Simulation summary

## VCuSi2 in P4/nmm
PET-MAD, harmonic, on a structure that the potential relaxed and DFT didn't results
first phononic band gap edge ratio from a machine-learned interatomic potential (upper/lower, 1 when there is no gap): 1
ZPE (MLIP): 48.6 meV atom⁻¹
vibrational entropy at 298 K from a machine-learning potential: 91.6 J/(mol K)

## Mg8Ir2Pd in Immm
DFT-r2SCAN results
formation energy relative to the convex hull: 43 meV atom⁻¹
crystal binding energy relative to isolated atoms: 3.27 eV atom⁻¹
DOS at the Fermi level: 0.40 per eV per atom
bare electronic specific heat coefficient γ: 10.2 mJ/(mol K²)
crystal density: 5.81 g/cc
DFT+SOC formation energy: -0.343 eV atom⁻¹

## strontium gallium arsenide SrGa₂As₂ in P2/m, monoclinic
r2SCAN, harmonic, at constant volume results
CV(298 K) from r2SCAN harmonic phonons: 118.5 J/(mol K)

## Sr2PbZrO6 in P21/c
DFT-r2SCAN results
Cv (T = 50 K): 42 J/(mol K)
Cv (T = 100 K): 104 J/(mol K)
Cv (T = 200 K): 176 J/(mol K)
Cv (T = 298 K): 208 J/(mol K)
Cv (T = 600 K): 237 J/(mol K)
Cv (T = 1000 K): 245 J/(mol K)

## Ba₃Fe₂O₅Te in P4/mmm, tetragonal
DFT-r2SCAN results
Cv (T = 50 K): 66 J/(mol K)
Cv (T = 100 K): 140 J/(mol K)
Cv (T = 200 K): 213 J/(mol K)
Cv (T = 298 K): 241 J/(mol K)
Cv (T = 600 K): 265 J/(mol K)
Cv (T = 1000 K): 271 J/(mol K)

## AgZnAlF6 in P-31c
DFT-r2SCAN results
lattice vibrational entropy at 50 K: 27.0 J/(mol K)
lattice vibrational entropy at 100 K: 72.9 J/(mol K)
lattice vibrational entropy at 200 K: 157.5 J/(mol K)
lattice vibrational entropy at 298 K: 225.9 J/(mol K)
lattice vibrational entropy at 600 K: 366.3 J/(mol K)
lattice vibrational entropy at 1000 K: 477.0 J/(mol K)

## AgPd2(PO4)2 in Fddd
DFT-r2SCAN results
formation energy relative to the convex hull: 0.0 meV atom⁻¹
crystal binding energy relative to isolated atoms: 4.59 eV atom⁻¹
DOS at the Fermi level: 0.37 per eV per atom
bare electronic specific heat coefficient γ: 11.3 mJ/(mol K²)
crystal density: 5.51 g/cc

## Y₂B₃C₂ in Cmmm, orthorhombic
DFT-r2SCAN results
lattice vibrational entropy at 50 K: 4.2 J/(mol K)
lattice vibrational entropy at 100 K: 21.7 J/(mol K)
lattice vibrational entropy at 200 K: 66.5 J/(mol K)
lattice vibrational entropy at 298 K: 108.5 J/(mol K)
lattice vibrational entropy at 600 K: 204.4 J/(mol K)
lattice vibrational entropy at 1000 K: 286.3 J/(mol K)

## TiTaGaC in P-3m1, +3% biaxial strain in the (0001) plane
PBEsol+DMFT results
Sommerfeld coefficient γ: 3.860 mJ/(mol K²)

## Y₆Zn₅In intermetallic in Immm, orthorhombic
DFT-r2SCAN results
formation energy relative to the convex hull: 13 meV atom⁻¹
crystal binding energy relative to isolated atoms: 3.30 eV atom⁻¹
DOS at the Fermi level: 0.83 per eV per atom
bare electronic specific heat coefficient γ: 23.6 mJ/(mol K²)
crystal density: 5.78 g/cc

## CaGeSeO₆ in P-31c, trigonal
DFT-r2SCAN results
lattice vibrational entropy at 50 K: 6.3 J/(mol K)
lattice vibrational entropy at 100 K: 27.9 J/(mol K)
lattice vibrational entropy at 200 K: 83.7 J/(mol K)
lattice vibrational entropy at 298 K: 138.6 J/(mol K)
lattice vibrational entropy at 600 K: 266.4 J/(mol K)
lattice vibrational entropy at 1000 K: 373.5 J/(mol K)

## TaPdTe2 in P21/c
r2SCAN+rVV10 results
formation energy relative to the convex hull: 51 meV atom⁻¹
crystal binding energy relative to isolated atoms: 4.84 eV atom⁻¹
DOS at the Fermi level: 0.33 per eV per atom
bare electronic specific heat coefficient γ: 3.12 mJ/(mol K²)
crystal density: 9.22 g/cc
DFT+SOC formation energy: -0.392 eV atom⁻¹